First-principles data

BiLaO$_{3}$ (R3c) was studied in r²SCAN, where its ferroelectric switching barrier (upper bound) equals 143 meV/atom, its upper bound to the double-well depth of the polar distortion equals 143 meV/atom and its nonpolar reference energy per atom above the polar state equals 143 meV/atom.

Within r²SCAN, Zn$_{4}$AuLa (Cmcm) is found to have a ρλ figure of merit along the worst transport axis of 19.1 ×10⁻¹⁶ Ω m².

a C$_{4}$N$_{6}$(111) slab (Cmce) was studied in r²SCAN, where its surface energy per unit area equals 0.1 J m⁻².

C$_{28}$H$_{12}$F$_{4}$I$_{2}$N$_{2}$ (P$\bar{1}$) was studied in r2SCAN+rVV10, where its I 5p PDOS per atom integrated over occupied states equals 4.8, its normalized first moment of the occupied I 5p projected density of states about the VBM equals -1.66 eV, its F 2p PDOS per atom integrated over occupied states equals 5.2 and its normalized first moment of the occupied F 2p projected density of states about the VBM equals -6.41 eV.